Computed values

Hf₃TiSn₂ (Fmm2, No. 42), on the lattice of Hf3TiGe2
functional: PBEsol
remark: without LO-TO splitting
highest-frequency Γ mode without LO–TO splitting: 350 1/cm

Mg₃RuZn₈ (P3m1, No. 156)
functional: r2SCAN
bare conduction-electron plasma energy Ep: 2.44 eV
lowest principal unscreened plasma frequency: 2.07 eV
lowest plasmon energy ħω_pl: 13.26 eV
−Re(ε)/Im(ε) at a wavelength of 633 nm: 0.00
opaque-surface solar absorptance α_sol: 36 %
daylight transmittance of a 10 nm film: 12 %

Co₂NiAl (Fm-3m, No. 225)
functional: SevenNet-0 (machine-learned potential)
formation energy: -0.2 eV atom⁻¹

CoPdO₂ delafossite
functional: rev-vdW-DF2
G (polycrystalline average): 88.1 GPa
E (polycrystalline average): 233 GPa
isotropic Poisson ratio ν: 0.319
elastic modulus C11: 321 GPa
elastic modulus C12: 125 GPa
elastic modulus C13: 139 GPa

β-CdP2 (P43212), (103) surface, ending in P over Cd
functional: r2SCAN
theoretical surface band gap: 0.13 eV

wurtzite GaN (P63mc), interstitial N
functional: HSE06
charge-state transition level (2+/+) referenced to the VBM: 0.35 eV
charge-state transition level (2+/+) under the CBM: 2.85 eV
charge-state transition level (+/0) referenced to the VBM: 2.00 eV
charge-state transition level (+/0) under the CBM: 1.20 eV
charge-state transition level (0/−) referenced to the VBM: 2.65 eV
charge-state transition level (0/−) under the CBM: 0.55 eV

CaRhAl₄Si₂ (P4/mmm, No. 123)
functional: PET-OMat-S (machine-learned potential)
formation energy: -0.5 eV atom⁻¹

Zr₆CoSi₂ (P-62m, No. 189)
functional: r2SCAN
principal EFG component Vzz at the Co site: 8.92 ×10²¹ V/m²
EFG asymmetry (Co): 0.00
magnitude of the Co quadrupole coupling constant: 90.5 MHz
highest NQR transition frequency for Co: 19.4 MHz
principal EFG component Vzz at the Si site: 2.45 ×10²¹ V/m²
EFG asymmetry (Si): 0.00